Formula; Symmetry; Method; Remark; Result
Y3N2S; P63/mmc; DFT (r2SCAN); -; "conventional cell volume 201.0 Å³; number of formula units Z 2"
hexagonal Ba1 Co2 In9; P6/mmm; DFT (r2SCAN); -; conventional cell volume (Z = 1) 281.9 Å³
tetragonal Ag3 Au1 Hf4 Zr8; I4/mmm; DFT-PBEsol; -; conventional cell volume (Z = 2) 659.2 Å³
Sc2Tc; I4/mmm; DFT (r2SCAN); -; conventional cell volume (Z = 2) 120.7 Å³
monoclinic Ca1 Mn2 Rb2 Te4; C2/m; DFT-PBEsol; -; "conventional cell volume 590.7 Å³; number of atoms in the cell 18"
tetragonal Ge1 Ru2 Si1 Y1; I4mm; PET-OMat-S (machine-learned potential); -; conventional cell volume (Z = 2) 173.0 Å³
Mn2FeNi; I-4m2; DFT (r2SCAN); doubtful; "conventional cell volume (8 atoms) 102.9 Å³; volume per atom 12.86 Å³"
tetragonal Hf1 O10 Zr4; I4/m; SevenNet-0 (machine-learned potential); -; "conventional cell volume 338.3 Å³; number of formula units Z 2"
AlTaO4; I41/amd; PET-OMAD-S (machine-learned potential); -; "conventional cell volume (Z = 4) 254.4 Å³; volume per atom 10.60 Å³"
rhombohedral Ag1 Au1 F8; R-3; DFT-PBE; -; conventional cell volume (hexagonal axes, 30 atoms) 419.4 Å³
SiC; Imm2; hybrid DFT (HSE06); -; "conventional cell volume 89.44 Å³; number of atoms in the cell 8"
trigonal Hg3 Se1 Te2; P3m1; DFT-PBEsol; -; "conventional cell volume 392.8 Å³; number of formula units Z 2; volume per atom 32.73 Å³"